First-principles data

Compound  Space group  System  Functional  Result
MoTeSe  Pnma  -  r2SCAN+rVV10, harmonic  ratio of upper to lower edge energy of the lowest-energy phonon gap with the r2SCAN meta-GGA (taken as 1 if gapless) 1.09; phonon zero-point energy computed with the r2SCAN functional 33.5 meV/atom; vibrational contribution to the entropy at 298 K using the r²SCAN functional 96.3 J/(mol K)
YSnSi  Cmcm  element: Sn  r2SCAN, harmonic  ratio of upper to lower edge energy of the lowest-energy phonon gap with the r2SCAN meta-GGA (taken as 1 if gapless) 1.05; phonon zero-point energy computed with the r2SCAN functional 30.6 meV/atom; vibrational contribution to the entropy at 298 K using the r²SCAN functional 103.5 J/(mol K); average vibrational frequency of Sn (r2SCAN) 110 cm⁻¹; mean force constant of Sn (r2SCAN) 99 N/m; RMS displacement of Sn along one axis at 0 K (r2SCAN) 0.0395 Å